With r²SCAN+rVV10, we obtain for HfSnPt2Se8 (space group P2/m) a shortest Sn–X distance (X in the first shell) of 2.649 angstrom and a first-shell Sn bond distance (max.) of 2.699 angstrom.